formula & space group & theory & result \\
\hline
WPt & P4/mmm & DFT (LDA) & unit-cell volume (Z = 1) 29.62 Å³ \\
ErZnAsO & R-3m, No. 166 & DFT-PBEsol & unit-cell volume (hexagonal axes) 408.1 Å³; number of formula units Z 6 \\
KHf$_{2}$Te$_{4}$ & C2/m, No. 12 & r2SCAN+rVV10 & unit-cell volume 478.7 Å³; number of atoms in the cell 14; volume per atom 34.19 Å³ \\
ScYGaN$_{3}$ & P3m1, No. 156 & PET-MAD-S 1.6 (machine-learned potential) & unit-cell volume (Z = 1) 70.28 Å³ \\
AgScF$_{4}$ & P2$_{1}$/c, No. 14 & DFT (r2SCAN) & unit-cell volume (Z = 2) 171.2 Å³; volume per atom 14.27 Å³ \\
Cs$_{2}$TlFeCl$_{6}$ & Fm-3m, No. 225 & r2SCAN+rVV10 & unit-cell volume 1224 Å³; number of formula units Z 4 \\
BaSrCa$_{2}$Zn$_{2}$N$_{4}$ & Amm2, No. 38 & r2SCAN+SOC & unit-cell volume 373.5 Å³; number of atoms in the cell 20; volume per atom 18.68 Å³ \\
CaMg$_{3}$H$_{4}$N$_{4}$ & P2, No. 3 & PBEsol+D3(BJ) & unit-cell volume (Z = 1) 119.0 Å³; volume per atom 9.917 Å³ \\
Sr$_{3}$GaP$_{3}$ & Cmce, No. 64 & r2SCAN+rVV10 & unit-cell volume (Z = 8) 1481 Å³; volume per atom 26.44 Å³ \\
Pd$_{5}$AgSe & P4/mmm, No. 123 & hybrid DFT (HSE06) & unit-cell volume 113.0 Å³; number of formula units Z 1; volume per atom 16.15 Å³ \\
Sc$_{4}$S$_{3}$O$_{4}$ & Amm2, No. 38 & SCAN+rVV10 & unit-cell volume 309.6 Å³; number of formula units Z 2 \\
AlRhV$_{2}$O$_{8}$ & Cm, No. 8 & DFT (r2SCAN) & unit-cell volume (Z = 2) 269.5 Å³; volume per atom 11.23 Å³ \\
MnScTiO$_{5}$ & P4mm, No. 99 & r2SCAN+U & unit-cell volume (Z = 1) 105.4 Å³ \\
AuTcF$_{7}$ & P-1, No. 2 & r2SCAN+rVV10 & unit-cell volume (18 atoms) 257.6 Å³ \\
LiCu$_{3}$O$_{2}$ & P2, No. 3 & DFT (r2SCAN) & unit-cell volume 149.9 Å³; number of atoms in the cell 12 \\
zinc-blende BP & F-43m, No. 216 & DFT-PBE & unit-cell volume 93.97 Å³; number of formula units Z 4; volume per atom 11.75 Å³ \\
NbMn4Mo5 & P4/mmm & DFT-PBEsol & unit-cell volume (Z = 1) 137.3 Å³; volume per atom 13.73 Å³ \\
Hg2CrAl3O8 & R-3m & PET-OMat-S (machine-learned potential) & unit-cell volume (hexagonal axes) 481.0 Å³; number of formula units Z 3; volume per atom 11.45 Å³ \\
AlCu$_{3}$ & P4/mmm, No. 123 & DFT (LDA) & unit-cell volume 46.50 Å³; number of atoms in the cell 4; volume per atom 11.62 Å³ \\
RhSbSe & P2$_{1}$3, No. 198 & DFT (r2SCAN) & unit-cell volume 241.1 Å³; number of formula units Z 4 \\
LuCuO$_{3}$ & P2$_{1}$/c, No. 14 & r2SCAN+U & unit-cell volume (60 atoms) 711.6 Å³ \\
Mg$_{2}$Zn$_{3}$S$_{4}$Se & Imm2, No. 44 & DFT (r2SCAN) & unit-cell volume 428.3 Å³; number of atoms in the cell 20; volume per atom 21.41 Å³ \\
Ca$_{2}$Ag$_{4}$In$_{3}$ & P-3m1, No. 164 & DFT (r2SCAN) & unit-cell volume (Z = 1) 198.5 Å³ \\
Sc$_{4}$SnSb$_{2}$Se & I-42m, No. 121 & DFT-PBEsol & unit-cell volume (Z = 2) 523.0 Å³; volume per atom 32.69 Å³ \\
YbCd2Sb2 & P-3m1 & hybrid DFT (HSE06) & unit-cell volume (Z = 1) 145.5 Å³ \\
Mg$_{3}$ZnGa$_{2}$Al$_{3}$ & P-62m, No. 189 & hybrid DFT (HSE06) & unit-cell volume (Z = 1) 164.7 Å³ \\
C$_{6}$H$_{34}$B$_{20}$N$_{2}$O$_{2}$ & P-1, No. 2 & r2SCAN+rVV10 & unit-cell volume (Z = 1) 556.8 Å³ \\
antifluorite K2Se & Fm-3m & rVV10 & unit-cell volume 450.8 Å³; number of formula units Z 4; volume per atom 37.57 Å³ \\
TaMn$_{4}$Os & F-43m, No. 216 & DFT (r2SCAN) & unit-cell volume 291.4 Å³; number of atoms in the cell 24 \\
ordered WS$_{1.5}$Se$_{0.5}$ & P-3m1, No. 164 & r2SCAN+D3(BJ) & unit-cell volume (12 atoms) 222.9 Å³ \\
AgCuTa2O6 & R32 & DFT-PBEsol & unit-cell volume (hexagonal axes) 343.8 Å³; number of atoms in the cell 30 \\
RuBO$_{3}$ & R-3c, No. 167 & DFT (r2SCAN) & unit-cell volume (hexagonal axes) 275.4 Å³; number of atoms in the cell 30 \\